| Crystal | Space group | Case | Functional | Remark | Result |
|---|---|---|---|---|---|
| MgZr6N | P-1 | - | r²SCAN | metallic, and in good metals electrons carry most of the heat | Pugh's ratio B/G 2.15; speed of longitudinal sound waves 4.84 km/s; shear wave velocity 2.60 km/s; average elastic wave velocity vm 2.90 km/s; Debye temperature 313 K; κph,min 0.74 W/mK |
| RbPd(SO4)2 | P-1 | - | r²SCAN | - | absolute value of eQV_zz/h at the sulfur nucleus 7.35 MHz; highest pure quadrupole resonance frequency of sulfur 4.15 MHz |
| In2Ta3S6 | R32 | - | r²SCAN | - | unscreened Drude ħω_p 2.15 eV; lowest bare plasma energy over all polarisations 0.54 eV; lowest plasmon frequency 19.95 eV; αs (opaque sample) 66 %; T_lum (film thickness 10 nm) 51 %; hyperbolic window width 0.36 eV |
| ThMn12-type TiBe12 | - | - | r²SCAN | - | Ti RMS displacement per axis at 0 K 0.038 Å; Be RMS displacement per axis at 0 K 0.063 Å |
| HfSiO4 | I41/amd | P on Si's site | r²SCAN | - | metastable (+/0) CTL above the VBM 5.72 eV; metastable (0/−) CTL above the VBM 4.03 eV; metastable (−/2−) CTL above the VBM 6.20 eV |
| Gd3BiO7 | Cmcm | - | HSE06 | - | electronic contribution to the dielectric constant 4.32; refractive index (RI) 2.08; birefringence 0.040; reflectance in the transparent region below the gap 0.123; electronic polarizability 19.8 Å³ per formula unit |
| Ca5Se4S | Immm | - | HSE06 | - | calculated smallest valence-to-conduction band separation at the same k-point 3.28 eV; calculated Eg^SOC 2.87 eV; calculated minimum direct band gap with spin-orbit coupling 3.15 eV |
| film of Ga2O3(10-11) [R-3c] on YN(100) [Fm-3m] | - | - | r2SCAN+rVV10 with HSE06 band edges | - | valence band step from YN to Ga2O3 -2.38 eV; conduction band step from YN to Ga2O3 1.19 eV |
| MgCdZn2Te4 | I-42m | - | r2SCAN+rVV10 shifted to the HSE06 gap | - | n⊥c (λ = 589 nm) 2.87; RI at 589 nm (along c) 2.86 |
| beta-NiC2O4 | - | - | GGA-PBEsol | - | atomic volume 9.6 Å³ per atom |
| BaRuTeO6 | P312 | - | r2SCAN shifted to the HSE06 gap | - | refractive index extrapolated to infinite wavelength 2.07; electronic contribution to the dielectric constant 4.30; optical constant n at 589 nm 2.51; long-wavelength Δn 0.237; birefringence Δn at 589 nm 0.790; photon energy at which the direct absorption coefficient reaches 1 μm⁻¹ 2.18 eV |
| MgAl2O4(100) [Fd-3m]/BaSnO3(100) [Pm-3m] stack | - | - | r2SCAN+rVV10 | - | closest atomic contact across the interface 1.90 Å |
| Zr4Fe2Pd2Bi3Sb | C2 | - | r2SCAN+rVV10 | - | calculated band-gap energy 0.79 eV |
| KNa2BO3 | Pmmn | - | r²SCAN | - | rigidity modulus 19.7 GPa; Young's modulus E 52.7 GPa; Poisson's coefficient ν 0.34; crystal density 2.58 g/cm^3; bulk modulus 53.7 GPa; AU 3.0 |
| Ba2Ge2Te5 | Pna21 | (100)-oriented surface, top layer Te, then Ge and Te, from the bulk band edges | HSE06 | - | surface electron affinity χ 3.89 eV |
| Fr3LaBi2O6 | P-3m1 | - | r2SCAN+rVV10 | - | E_above_hull 0.0 meV atom⁻¹; crystal density 7.50 g/cm^3; ΔHf (incl. SOC) -1.912 eV atom⁻¹ |